Computed values

Calculations on the francium neptunium chloride Fr<sub>3</sub>NpCl<sub>6</sub> (C2/m) with r2SCAN+U yield a total magnetic moment per atom of 0.4 μB/atom. Calculations on NiTa<sub>2</sub>O<sub>6</sub> (nickel tantalate) (P321) with HSE yield a theoretical electronic band gap of 4.4 eV. Calculations on La2W4SiGe3C2 (I4mm) with MACE-MPA-0 (machine-learned potential) yield a formation enthalpy of -0.4 eV atom⁻¹. Calculations on rock salt hafnium carbide with phonons alone in PBEsol, at 300 K, with spin-orbit coupling yield an intrinsic (phonon-limited) resistivity ρ<sub>e</sub>-ph at T = 300 K with spin-orbit coupling (SOC) of 15.30 μΩ·cm and a conduction-electron mean free path at 300 K with spin-orbit effects included of 24.6 nm. With Boltzmann equation in the hybrid HSE06, we obtain for the potassium strontium cadmium antimonide K<sub>2</sub>SrCdSb<sub>2</sub> (Pmc2<sub>1</sub>) an off-diagonal fraction κ<sub>OD</sub>/κ<sub>L</sub> at 300 K from phonon Boltzmann transport at the HSE06 level of 15.55 %, a lattice thermal conductivity anisotropy κ<sub>max</sub>/κ<sub>min</sub> at 300 K (HSE06) of 1.86, a HSE06 lattice thermal conductivity along the least conductive direction at 300 K of 0.59 W/(m K), a mean phonon Γ/ω (HSE06, 300 K) of 2.5 % and an average κ<sub>L</sub> at 300 K (HSE06, BTE) of 0.85 W/(m K). With r²SCAN, we obtain for La<sub>2</sub>As<sub>4</sub>O<sub>9</sub> (P-1) a density of states effective mass for electrons of 3.5 mₑ, a CB effective density of states at 300 K of 1.6e+20 cm^-3, a splitting between the lowest and second-lowest conduction bands of 0.11 eV, a m<sub>h</sub>* of 2.5 mₑ, a m<sub>h</sub>* (DOS) of 5.1 mₑ and a valence-band effective DOS at 300 K of 2.9e+20 cm^-3. With GGA-PBEsol, we obtain for the strontium aluminum telluride SrAl<sub>2</sub>Te<sub>4</sub> (P4/nbm) (biaxial ε<sub>∥</sub> = -3%, (110) plane) (remark: without LO-TO splitting) a highest-frequency Γ mode without LO–TO splitting of 370 cm-1. With r2SCAN with HSE06 band edges, we obtain for an Ir vacancy (VIr) in IrSbP (P2<sub>1</sub>/c) (at the chemical potential limit most favorable to the defect) (remark: further charges may be stable) a midgap formation energy of 4.19 eV.